Simulation summary

[DFT-r2SCAN] ZrHfSi in P4/nmm, #129: DOS near E_F (about ±0.2 eV) = 0.586 states/eV per atom
[DFT-r2SCAN] Ni₁₉Er₃B₁₀ in C2/m, #12: average Er Bader charge = 1.67 e, average Ni Bader charge = -0.10 e, average B Bader charge = -0.32 e